Q: What does DFT-PBEsol give for Sc2V2O7 (C2/m, monoclinic)?
A: The unit-cell volume is 276.3 Å³, the number of atoms in the cell is 22 and the volume per atom is 12.56 Å³.

Task: estimate the rev-vdW-DF2 result for ReSn3S2Se6 (P3m1, trigonal).
Answer: unit cell volume 289.7 Å³, number of formula units Z 1 and volume per atom 24.14 Å³

Q: What does r²SCAN+rVV10 give for NaHgAlCl6 (C2, monoclinic)?
A: The cell volume (Z = 2) is 515.0 Å³.

Task: estimate the r²SCANh result for LiZnBO3 (Cc, monoclinic).
Answer: cell volume 233.3 Å³ and number of formula units Z 4

Q: What does vdW-DF3-opt2 give for Ti2O3F2 (Cm)?
A: The unit cell volume is 183.1 Å³, the number of atoms in the cell is 14 and the volume per atom is 13.08 Å³.

Q: What does DFT (LDA) give for Zr4Te3Se (I4mm)?
A: The cell volume is 360.2 Å³ and the number of atoms in the cell is 16.

Q: What does hybrid DFT (HSE06) give for Pb3MgS2Se2 (R-3m)?
A: The conventional cell volume (hexagonal axes, Z = 3) is 614.3 Å³.

Q: What does DFT-PBE give for TiAl3 (P4/mmm)?
A: The cell volume is 65.81 Å³ and the number of atoms in the cell is 4.

Q: What does DFT (r2SCAN) give for HfTaC2 (Cm)?
A: The unit cell volume (24 atoms) is 281.1 Å³.

Task: estimate the SCAN result for rock salt tin telluride (Fm-3m, cubic).
Answer: unit cell volume 254.0 Å³, number of formula units Z 4 and volume per atom 31.75 Å³

Q: What does r²SCAN+SOC give for ScRh3B2 (P6/mmm, hexagonal)?
A: The cell volume V (Z = 1) is 75.31 Å³.

Q: What does HISS give for Y3Au3Ag3Al2Ga (Imm2, orthorhombic)?
A: The conventional cell volume is 471.2 Å³ and the number of atoms in the cell is 24.

Q: What does DFT (r2SCAN) give for Ca2Pt (P-62m, hexagonal)?
A: The unit cell volume (Z = 3) is 231.3 Å³.

Task: estimate the MACE-MPA-0+D3(BJ) (machine-learned potential) result for ordered WS0.5Se1.5 (P2/m, monoclinic).
Answer: unit-cell volume 236.7 Å³, number of atoms in the cell 12 and volume per atom 19.73 Å³

Q: What does DFT (r2SCAN) give for In2ZnSiO4 (C2/m, monoclinic)?
A: The unit-cell volume (16 atoms) is 193.5 Å³.

Task: estimate the DFT (r2SCAN) result for BaRu(CN)2 (P21/m, monoclinic).
Answer: volume of the conventional unit cell 250.2 Å³ and number of atoms in the cell 12

Task: estimate the DFT-PBEsol result for Hf4Zr2VSb2 (Amm2, orthorhombic).
Answer: unit-cell volume 372.5 Å³ and number of atoms in the cell 18

Task: estimate the PET-MAD-S 1.6 (machine-learned potential) result for HP3-silicon disulfide.
Answer: volume of the conventional unit cell 268.3 Å³ and number of atoms in the cell 12

Q: What does DFT (LDA) give for TiNb5N6 (R32)?
A: The cell volume (hexagonal axes, 36 atoms) is 362.5 Å³.

Q: What does DFT (r2SCAN) give for K2SrCu (Cmcm, orthorhombic)?
A: The unit cell volume is 815.0 Å³ and the number of formula units Z is 4.

Task: estimate the DFT-PBEsol result for HfZrN2 (R-3m, rhombohedral).
Answer: conventional cell volume (hexagonal axes) 139.2 Å³ and number of formula units Z 3

Task: estimate the DFT (r2SCAN) result for ZrFe2Co3 (P6/mmm, hexagonal).
Answer: cell volume V 79.98 Å³ and number of atoms in the cell 6

Q: What does DFT-PBEsol give for BaAg2Pd (Cmcm, orthorhombic)?
A: The cell volume is 380.6 Å³ and the number of formula units Z is 4.

Task: estimate the r²SCAN+rVV10 result for Sc2SiSe (Cmcm, orthorhombic).
Answer: volume of the conventional unit cell 304.0 Å³ and number of atoms in the cell 16